Sr2AsI in R-3m, ε = +3% along [1-100], all other strain components zero by PBEsol → lowest optical phonon at the zone centre (negative if imaginary) 50.48 cm⁻¹
Zn2Ga3AlO8 in R-3m, under biaxial strain of +3% in the (0001) plane, other dimensions fixed by PBEsol → lowest optical phonon at the zone centre (negative if imaginary) 128.1 cm⁻¹, mean electronic relative permittivity 4.213, long-wavelength refractive index (mean over directions) 2.052, birefringence (extraordinary less ordinary index) -0.042
Ba2SrUO6 in R-3 by PBEsol+U+D4 → lowest optical phonon at the zone centre (negative if imaginary) -28.68 cm⁻¹, mean electronic relative permittivity 4.189, long-wavelength refractive index (mean over directions) 2.047, birefringence (extraordinary less ordinary index) -0.029
Li5Ag in P-62m by HISS+SOC → lowest optical phonon at the zone centre (negative if imaginary) 109.6 cm⁻¹
La2AsSe in Pmmn by r2SCAN → lowest optical phonon at the zone centre (negative if imaginary) 70.36 cm⁻¹
potassium tellurite in P321 by MACE-MPA-0 (machine-learned potential) → lowest optical phonon at the zone centre (negative if imaginary) 56.64 cm⁻¹
Lu2Co2Al in Immm by SevenNet-l3i5 (machine-learned potential) → lowest optical phonon at the zone centre (negative if imaginary) 81.24 cm⁻¹
Al3PAs2 in I-4m2, biaxial ε∥ = +0.8%, (110) plane by PET-OMat-S+D3(BJ) (machine-learned potential) → lowest optical phonon at the zone centre (negative if imaginary) 86.16 cm⁻¹, mean lattice thermal conductivity at 300 K 46.46 W/(m K), lattice thermal conductivity across the c axis at 300 K 51.18 W/(m K), mean lattice thermal conductivity at 300 K with a single isotope of each element 46.46 W/(m K)
Ga2B2As3Sb in R3m by PBEsol → lowest optical phonon at the zone centre (negative if imaginary) 51.94 cm⁻¹
magnesium orthovanadate in Cmce by PBEsol → lowest optical phonon at the zone centre (negative if imaginary) 136.2 cm⁻¹, mean electronic relative permittivity 3.799, long-wavelength refractive index (mean over directions) 1.949
L12 TaRh3 in Pm-3m, shear strain of +2.25% between the [110] and [001] directions by HSE06 → lowest optical phonon at the zone centre (negative if imaginary) 118.2 cm⁻¹
ordered Al0.5Ga1.5Se3 in P1 by PBEsol → lowest optical phonon at the zone centre (negative if imaginary) 47.69 cm⁻¹